{"formula": "tetragonal Pd2CuAl", "sg": "I4/mmm", "xc": "rev-vdW-DF2", "density of states within about 0.2 eV of the Fermi level [states/eV per atom]": 0.241, "mean Fermi velocity [10⁵ m/s]": 9.885}
{"formula": "hexagonal Y3IrGa5", "sg": "P-62m", "xc": "DFT (r2SCAN)", "elastic constant (C11) [GPa]": 161, "elastic constant (C12) [GPa]": 48.4, "elastic constant (C13) [GPa]": 65.5, "elastic constant (C33) [GPa]": 186, "elastic constant (C44) [GPa]": 82.6}
{"formula": "melt-quenched amorphous 69SiO2–31GeO2 (mol%)", "xc": "r²SCAN+rVV10", "remark": "a learned potential made the glass; this method failed its lab check; its conductivities tend to be low", "Allen-Feldman thermal conductivity at 300 K [W/(m K)]": 0.747, "thermal diffusivity at 300 K [mm²/s]": 0.440}
{"formula": "rhombohedral Rb2PbZnCl6", "sg": "R-3", "xc": "r²SCAN+rVV10 shifted to the HSE06 gap", "refractive index at 589 nm (across c)": 1.91, "refractive index at 589 nm (along c)": 1.88}
{"formula": "HfCl4", "sg": "I-42m", "case": "on the lattice of TiCl4", "xc": "HSE06+D3", "lowest optical phonon at the zone centre (negative if imaginary) [cm⁻¹]": 59.15}
{"formula": "orthorhombic SrNiSn2", "sg": "Pnma", "xc": "DFT (r2SCAN)", "wavelength (dip in reflectance) [nm]": 630, "reflectance (dip in reflectance) [%]": 44}
{"formula": "CaTaIr2Al", "sg": "I-4m2", "case": "on the lattice of CaZrIr2Al", "xc": "hybrid DFT (HSE06)", "density of states within about 0.2 eV of the Fermi level [states/eV per atom]": 0.490}
{"formula": "orthorhombic CaMgSeS", "sg": "Amm2", "xc": "MACE-MPA-0 (machine-learned potential)", "volume [Å³ per atom]": 24}
{"formula": "tetragonal La2Au3Zn4Al", "sg": "P-4m2", "xc": "DFT (r2SCAN)", "states at the Fermi level per eV per atom of its element (La 5d)": 1.19, "states at the Fermi level per eV per atom of its element (La 4f)": 0.13, "states at the Fermi level per eV per atom of its element (Au 5d)": 0.088, "states at the Fermi level per eV per atom of its element (Zn 3d)": 0.010, "states at the Fermi level per eV per atom of its element (Al 3p)": 0.60}
{"formula": "rhombohedral Y2AuAl6Ge4", "sg": "R-3m", "xc": "DFT (r2SCAN)", "unscreened plasma energy of free electrons [eV]": 4.03, "least unscreened plasma energy over polarisations [eV]": 1.47, "lowest plasmon [eV]": 15.61, "sunlight absorbed by an opaque piece [%]": 50, "daylight through a 10 nm film [%]": 23, "width of hyperbolic range [eV]": 0.47}
{"formula": "hexagonal LaZn5(10-10) contact to cubic CaO(100), coincidence cell 2", "xc": "r²SCAN+rVV10 with HSE06 band edges", "remark": "this method failed a lab check: a barrier's change between two metals on one substrate", "electron barrier [eV]": 1.97, "hole barrier [eV]": 3.34}
{"formula": "monoclinic Ga2Se2S", "sg": "Cc", "case": "p-type transport", "xc": "r²SCAN with spin–orbit coupling", "Seebeck coefficient at 300 K (doping 1e+18 per cm³) [μV/K]": 593, "Seebeck coefficient at 300 K (doping 1e+19 per cm³) [μV/K]": 396, "Seebeck coefficient at 300 K (doping 1e+20 per cm³) [μV/K]": 204, "Seebeck coefficient at 300 K (doping 1e+21 per cm³) [μV/K]": 70}
{"formula": "monoclinic La6Si2BiTe3", "sg": "C2/m", "xc": "r²SCAN+rVV10", "nearest neighbours (La–Si) [Å]": 3.04, "nearest neighbours (La–Bi) [Å]": 3.22, "nearest neighbours (La–Te) [Å]": 3.23}
{"formula": "orthorhombic Zr6ZnIn5", "sg": "Cmmm", "xc": "DFT (r2SCAN)", "remark": "metallic, and in good metals electrons carry most of the heat", "bulk over shear modulus": 2.03, "longitudinal sound speed [km/s]": 4.67, "transverse sound speed [km/s]": 2.55, "mean sound speed [km/s]": 2.84, "Debye temperature [K]": 305, "minimum lattice thermal conductivity [W/(m K)]": 0.71}
{"formula": "monoclinic C9H10AgNO3", "sg": "P21", "xc": "r²SCAN+rVV10", "distance to the next valence band [eV]": 0.25}
{"formula": "K2MoOCl5", "sg": "Pnma", "case": "(100) surface, ending in half a plane of Cl over Cl", "xc": "r²SCAN+rVV10", "surface energy [J/m²]": 0.2}
{"formula": "tetragonal CdIr2Ge2", "sg": "I4/mmm", "xc": "hybrid DFT (HSE06)", "lowest optical phonon at the zone centre (negative if imaginary) [cm⁻¹]": 44.25}
{"formula": "monoclinic Tl2Sb2O(PO4)2", "sg": "Cm", "xc": "DFT (r2SCAN)", "magnetic moment [μB per atom]": 0.0}
{"formula": "triclinic C18H9N5", "sg": "P-1", "xc": "r²SCAN+rVV10", "energy above hull [meV/atom]": 274, "cohesive energy [eV/atom]": 5.61, "density [g/cm³]": 1.51}
{"formula": "MoP2", "sg": "Cmc21", "xc": "DFT (r2SCAN)", "volume [Å³ per atom]": 15}
{"formula": "monoclinic Ca4ZnFe3Si8O24", "sg": "P2", "xc": "r²SCAN+U", "density [g/cm³]": 3.69, "energy above competing phases [meV/atom]": 3}
{"formula": "tetragonal La4Rh2Pd", "sg": "I-42d", "xc": "DFT (r2SCAN)", "reflectance (450 nm) [%]": 50, "reflectance (550 nm) [%]": 52, "reflectance (633 nm) [%]": 53, "reflectance (650 nm) [%]": 54}
{"formula": "tetragonal MoSi2(001) contact to B3 BeTe(100), coincidence cell 2", "xc": "r²SCAN+rVV10 with HSE06 band edges", "remark": "this method failed a lab check: a barrier's change between two metals on one substrate", "electron barrier [eV]": 1.59, "hole barrier [eV]": 0.791}
{"formula": "Pd6GaAl", "sg": "P4/mmm", "xc": "DFT (r2SCAN)", "formation energy [eV per atom]": -0.5}